Computed values

Zr2OSe3 (space group P21/m) by r2SCAN+rVV10 → volume of the conventional unit cell 242.3 Å³, number of atoms in the cell 12